Crystal	Symmetry	Method	Unit-cell volume (10 atoms) [Å³]
AlGa<sub>3</sub>Ca	I4mm	DFT (r2SCAN)	201.9